With DFT (r2SCAN), we obtain for the (110) surface of CaTaO2N (Pmc21) (ending in O over Ta, O and Ca2ON) a specific surface energy of 1.66 J/m².

Calculations on Y5Si3 (P63/mcm) with PET-OMATPES (a learned potential that was trained on r2SCAN), at its own relaxed structure and not DFT's yield a formation enthalpy of -0.79 eV atom⁻¹.

Calculations on Al6RhBa (P4/mmm) with DFT (r2SCAN) yield a mean atoms-in-molecules (AIM) basin volume for Ba of 25.8 Å³, a mean atoms-in-molecules (AIM) basin volume for Rh of 35.4 Å³ and a mean atoms-in-molecules (AIM) basin volume for Al of 17.1 Å³.

Calculations on Ta2InBiO8 (P-1) with DFT (r2SCAN) yield a dNN(Ta–O) of 1.89 Å, a dNN(In–O) of 2.10 Å and a dNN(Bi–O) of 2.21 Å.

With DFT (r2SCAN), we obtain for Al2Ni7Y3 (R-3m) a (ρλ)_max (worst transport axis) of 20.4 ×10⁻¹⁶ Ω m².

With hybrid DFT (HSE06), we obtain for Ta3ZrLaO11 (C2) a theoretical minimum direct band gap of 5.07 eV, a theoretical band gap with SOC of 4.85 eV and a theoretical min. direct gap (incl. SOC) of 5.00 eV.

With r2SCAN+rVV10, we obtain for a-Sb14Te86 (remark: a learned potential made the glass) a ρ of 5.83 g cm⁻³.

Calculations on N on Se's site in 2H-WSe2 (P63/mmc) with DFT (r2SCAN) (remark: at or just beyond a band edge in HSE06) yield a (+1/0) defect level above the top of the valence band of -0.10 eV.

Calculations on HfAuAl (P-62m) with DFT (r2SCAN) yield a Re(ε) at 633 nm of 5.9 and an imaginary dielectric function ε2(633 nm) of 22.

With G0W0@r2SCAN, we obtain for Ti3GeO8 (Cmmm) a bandgap calculated with G0W0 of 3.23 eV.

With DFT (r2SCAN), we obtain for YMgIn (P63/mmc) (remark: metallic, and in good metals electrons carry most of the heat) a Pugh's ductility index (B/G) of 1.30, a longitudinal wave speed cL of 4.81 km s⁻¹, a transverse elastic wave velocity vt of 2.96 km s⁻¹, an average elastic wave velocity vm of 3.27 km s⁻¹, a TD of 332 K and an amorphous limit of the lattice thermal conductivity of 0.70 W/(m K).

With optB86b-vdW, we obtain for TcUC2 (Pnma) (shear strain of +4.5% between the [001] and [100] directions) a density of states N(E) averaged over approximately EF ± 0.4 eV of 1.228 states/eV per atom.